{"compound": "BrHORb2", "space_group": "P21/m", "system": "electrons as charge carriers", "method": "r2SCAN with spin–orbit coupling", "max. power factor/τ (T = 300 K) [×10¹⁰ W/(m K² s)]": 2.6, "max. power factor/τ (T = 600 K) [×10¹⁰ W/(m K² s)]": 7.3, "max. power factor/τ (T = 900 K) [×10¹⁰ W/(m K² s)]": 13}
{"compound": "Bi5CuS8", "space_group": "C2", "system": "holes", "method": "r2SCAN with spin–orbit coupling", "remark": "The undoped crystal's own electrons and holes change the coefficient by 10 μV/K or more up to 10²⁰ per cm³ at 300 K, up to 10²⁰ at 600 K and up to 10²¹ at 900 K, and the second set's often at heavier doping and lower temperature too. Those values, of which some even have their sign reversed, hang on the overlap, and on giving electrons and holes the same relaxation time. r2SCAN can close a real gap. HSE06 gives these bands a gap of 0.32 eV", "max. power factor/τ (T = 300 K) [×10¹⁰ W/(m K² s)]": 6.9, "max. power factor/τ (T = 600 K) [×10¹⁰ W/(m K² s)]": 14, "max. power factor/τ (T = 900 K) [×10¹⁰ W/(m K² s)]": 15}
{"compound": "Ba2La2O5", "space_group": "Pnma", "system": "electrons", "method": "r2SCAN with spin–orbit coupling", "max. power factor/τ (T = 300 K) [×10¹⁰ W/(m K² s)]": 3.1, "max. power factor/τ (T = 600 K) [×10¹⁰ W/(m K² s)]": 7.4, "max. power factor/τ (T = 900 K) [×10¹⁰ W/(m K² s)]": 12}
{"compound": "SnSr2", "space_group": "Pnma", "system": "electrons as charge carriers", "method": "HSE06 with spin–orbit coupling", "max. power factor/τ (T = 300 K) [×10¹⁰ W/(m K² s)]": 8.3, "max. power factor/τ (T = 600 K) [×10¹⁰ W/(m K² s)]": 25, "max. power factor/τ (T = 900 K) [×10¹⁰ W/(m K² s)]": 44}
{"compound": "PbO", "space_group": "Pnma", "system": "electrons", "method": "HSE06 with spin–orbit coupling", "maximum power factor per unit relaxation time (PF/τ) for Seebeck magnitudes ≥ 100 μV/K at 300 K [×10¹⁰ W/(m K² s)]": 9.2}
{"compound": "ordered Hg0.5Cd0.25Zn0.25S", "space_group": "I-42m", "system": "mobile holes (h⁺)", "method": "r2SCAN with spin–orbit coupling", "remark": "The undoped crystal's own electrons and holes change the coefficient by 10 μV/K or more up to 10¹⁸ per cm³ at 900 K, and the second set's often at heavier doping and lower temperature too. Those values hang on the gap, and on giving electrons and holes the same relaxation time. r2SCAN usually makes a gap too narrow. HSE06 gives these bands a gap of 1.38 eV", "maximum power factor per unit relaxation time (PF/τ) for Seebeck magnitudes ≥ 100 μV/K at 300 K [×10¹⁰ W/(m K² s)]": 13}
{"compound": "CaGeF6", "space_group": "R-3", "system": "electrons", "method": "HSE06 with spin–orbit coupling", "max. power factor/τ (T = 300 K) [×10¹⁰ W/(m K² s)]": 3.3, "max. power factor/τ (T = 600 K) [×10¹⁰ W/(m K² s)]": 9.2, "max. power factor/τ (T = 900 K) [×10¹⁰ W/(m K² s)]": 16}
{"compound": "CaSnZn", "space_group": "P63/mmc", "system": "mobile holes (h⁺)", "method": "r2SCAN with spin–orbit coupling", "remark": "The undoped crystal's own electrons and holes change the coefficient by 10 μV/K or more up to 10²⁰ per cm³ at 300 K, up to 10²⁰ at 600 K and up to 10²⁰ at 900 K, and the second set's often at heavier doping and lower temperature too. Those values, of which some even have their sign reversed, hang on the overlap, and on giving electrons and holes the same relaxation time. r2SCAN can close a real gap. HSE06 gives these bands no gap", "max. power factor/τ (T = 300 K) [×10¹⁰ W/(m K² s)]": 5.1, "max. power factor/τ (T = 600 K) [×10¹⁰ W/(m K² s)]": 15, "max. power factor/τ (T = 900 K) [×10¹⁰ W/(m K² s)]": 26}
{"compound": "Ga4GeSb2Se", "space_group": "I-42m", "system": "mobile holes (h⁺)", "method": "HSE06 with spin–orbit coupling", "maximum power factor per unit relaxation time (PF/τ) for Seebeck magnitudes ≥ 100 μV/K at 300 K [×10¹⁰ W/(m K² s)]": 5.0, "maximum power factor per unit relaxation time (PF/τ) for Seebeck magnitudes ≥ 100 μV/K at 600 K [×10¹⁰ W/(m K² s)]": 21, "maximum power factor per unit relaxation time (PF/τ) for Seebeck magnitudes ≥ 100 μV/K at 900 K [×10¹⁰ W/(m K² s)]": 45}
{"compound": "Bi3O5", "space_group": "P-1", "system": "mobile holes (h⁺)", "method": "HSE06 with spin–orbit coupling", "max. power factor/τ (T = 300 K) [×10¹⁰ W/(m K² s)]": 12, "max. power factor/τ (T = 600 K) [×10¹⁰ W/(m K² s)]": 18, "max. power factor/τ (T = 900 K) [×10¹⁰ W/(m K² s)]": 18}
{"compound": "KHgF3", "space_group": "Pm-3m", "system": "electrons", "method": "r2SCAN with spin–orbit coupling", "remark": "The undoped crystal's own electrons and holes change the coefficient by 10 μV/K or more up to 10¹⁸ per cm³ at 900 K, and the second set's often at heavier doping and lower temperature too. Those values hang on the gap, and on giving electrons and holes the same relaxation time. r2SCAN usually makes a gap too narrow. HSE06 gives these bands a gap of 2.16 eV", "max. power factor/τ (T = 300 K) [×10¹⁰ W/(m K² s)]": 2.6, "max. power factor/τ (T = 600 K) [×10¹⁰ W/(m K² s)]": 7.2, "max. power factor/τ (T = 900 K) [×10¹⁰ W/(m K² s)]": 13}
{"compound": "PbGe(PO4)2", "space_group": "C2/c", "system": "electrons", "method": "r2SCAN with spin–orbit coupling", "max. power factor/τ (T = 300 K) [×10¹⁰ W/(m K² s)]": 3.3, "max. power factor/τ (T = 600 K) [×10¹⁰ W/(m K² s)]": 6.3, "max. power factor/τ (T = 900 K) [×10¹⁰ W/(m K² s)]": 7.6}
{"compound": "Cd2O3Zn", "space_group": "Imm2", "system": "electrons as charge carriers", "method": "r2SCAN with spin–orbit coupling", "remark": "The undoped crystal's own electrons and holes change the coefficient by 10 μV/K or more up to 10¹⁸ per cm³ at 600 K and up to 10¹⁹ at 900 K, and the second set's often at heavier doping and lower temperature too. Those values hang on the gap, and on giving electrons and holes the same relaxation time. r2SCAN usually makes a gap too narrow. HSE06 gives these bands a gap of 1.25 eV", "max. power factor/τ (T = 300 K) [×10¹⁰ W/(m K² s)]": 0.93, "max. power factor/τ (T = 600 K) [×10¹⁰ W/(m K² s)]": 2.8, "max. power factor/τ (T = 900 K) [×10¹⁰ W/(m K² s)]": 5.9}
{"compound": "AsMgPSi", "space_group": "I212121", "system": "electrons as charge carriers", "method": "HSE06 with spin–orbit coupling", "maximum power factor per unit relaxation time (PF/τ) for Seebeck magnitudes ≥ 100 μV/K at 300 K [×10¹⁰ W/(m K² s)]": 2.4, "maximum power factor per unit relaxation time (PF/τ) for Seebeck magnitudes ≥ 100 μV/K at 600 K [×10¹⁰ W/(m K² s)]": 15, "maximum power factor per unit relaxation time (PF/τ) for Seebeck magnitudes ≥ 100 μV/K at 900 K [×10¹⁰ W/(m K² s)]": 33}
{"compound": "6H-F3RbZn", "system": "electrons as charge carriers", "method": "r2SCAN with spin–orbit coupling", "max. power factor/τ (T = 300 K) [×10¹⁰ W/(m K² s)]": 2.7, "max. power factor/τ (T = 600 K) [×10¹⁰ W/(m K² s)]": 8.4, "max. power factor/τ (T = 900 K) [×10¹⁰ W/(m K² s)]": 15}
{"compound": "ordered CuIn0.5Al0.5Se0.5S1.5", "space_group": "P1", "system": "mobile holes (h⁺)", "method": "HSE06 with spin–orbit coupling", "max. power factor/τ (T = 300 K) [×10¹⁰ W/(m K² s)]": 18, "max. power factor/τ (T = 600 K) [×10¹⁰ W/(m K² s)]": 48, "max. power factor/τ (T = 900 K) [×10¹⁰ W/(m K² s)]": 68}
{"compound": "TlVO2(SO4)·3H2O", "space_group": "P21", "system": "electrons as charge carriers", "method": "HSE06 with spin–orbit coupling", "max. power factor/τ (T = 300 K) [×10¹⁰ W/(m K² s)]": 12, "max. power factor/τ (T = 600 K) [×10¹⁰ W/(m K² s)]": 16, "max. power factor/τ (T = 900 K) [×10¹⁰ W/(m K² s)]": 15}
{"compound": "Al2S2Se2Zn", "space_group": "C2", "system": "mobile holes (h⁺)", "method": "HSE06 with spin–orbit coupling", "max. power factor/τ (T = 300 K) [×10¹⁰ W/(m K² s)]": 23, "max. power factor/τ (T = 600 K) [×10¹⁰ W/(m K² s)]": 42, "max. power factor/τ (T = 900 K) [×10¹⁰ W/(m K² s)]": 52}
{"compound": "HgZnSe2", "space_group": "Pmn21", "system": "electrons", "method": "r2SCAN with spin–orbit coupling", "remark": "The undoped crystal's own electrons and holes change the coefficient by 10 μV/K or more up to 10¹⁸ per cm³ at 600 K and up to 10¹⁸ at 900 K, and the second set's often at heavier doping and lower temperature too. Those values hang on the gap, and on giving electrons and holes the same relaxation time. r2SCAN usually makes a gap too narrow. HSE06 gives these bands a gap of 0.81 eV", "max. power factor/τ (T = 300 K) [×10¹⁰ W/(m K² s)]": 0.87, "max. power factor/τ (T = 600 K) [×10¹⁰ W/(m K² s)]": 2.5, "max. power factor/τ (T = 900 K) [×10¹⁰ W/(m K² s)]": 4.6}
{"compound": "Te4O9", "space_group": "R-3", "system": "electrons", "method": "r2SCAN with spin–orbit coupling", "max. power factor/τ (T = 300 K) [×10¹⁰ W/(m K² s)]": 4.7, "max. power factor/τ (T = 600 K) [×10¹⁰ W/(m K² s)]": 12, "max. power factor/τ (T = 900 K) [×10¹⁰ W/(m K² s)]": 17}
{"compound": "PtBe5", "space_group": "F-43m", "system": "electrons", "method": "r2SCAN with spin–orbit coupling", "remark": "The undoped crystal's own electrons and holes change the coefficient by 10 μV/K or more up to 10¹⁹ per cm³ at 300 K, up to 10²⁰ at 600 K and up to 10²¹ at 900 K, and the second set's often at heavier doping and lower temperature too. Those values, of which some even have their sign reversed, hang on the gap, and on giving electrons and holes the same relaxation time. HSE06 gives these bands a gap of 0.31 eV", "max. power factor/τ (T = 300 K) [×10¹⁰ W/(m K² s)]": 25, "max. power factor/τ (T = 600 K) [×10¹⁰ W/(m K² s)]": 69, "max. power factor/τ (T = 900 K) [×10¹⁰ W/(m K² s)]": 93}
{"compound": "In2GeTe4", "space_group": "I-4", "system": "holes", "method": "HSE06 with spin–orbit coupling", "max. power factor/τ (T = 300 K) [×10¹⁰ W/(m K² s)]": 18, "max. power factor/τ (T = 600 K) [×10¹⁰ W/(m K² s)]": 37, "max. power factor/τ (T = 900 K) [×10¹⁰ W/(m K² s)]": 47}
{"compound": "Br3Cu2Rb", "space_group": "Cmcm", "system": "mobile holes (h⁺)", "method": "r2SCAN with spin–orbit coupling", "remark": "The holes are so heavy that they may hop rather than move in bands, which the calculation assumes", "max. power factor/τ (T = 300 K) [×10¹⁰ W/(m K² s)]": 5.5, "max. power factor/τ (T = 600 K) [×10¹⁰ W/(m K² s)]": 6.6, "max. power factor/τ (T = 900 K) [×10¹⁰ W/(m K² s)]": 7.5}
{"compound": "Ag3Sc(AsO4)2", "space_group": "C2/m", "system": "electrons", "method": "HSE06 with spin–orbit coupling", "max. power factor/τ (T = 300 K) [×10¹⁰ W/(m K² s)]": 2.6, "max. power factor/τ (T = 600 K) [×10¹⁰ W/(m K² s)]": 7.2, "max. power factor/τ (T = 900 K) [×10¹⁰ W/(m K² s)]": 13}